r2SCAN gives MnTiN₂ (Pnma) a largest on-site spin moment (sphere-integrated) of 3.41 Bohr magnetons and a ΔE (lowest non-altermagnetic order minus lowest altermagnetic order) of -70 meV per magnetic atom.
r2SCAN predicts that Ti5Fe4Pd (P4/mmm) has a largest on-site spin moment (sphere-integrated) of 1.80 Bohr magnetons.
r2SCAN gives CaAgW2O8 (P-1) a largest on-site spin moment (sphere-integrated) of 0.39 Bohr magnetons.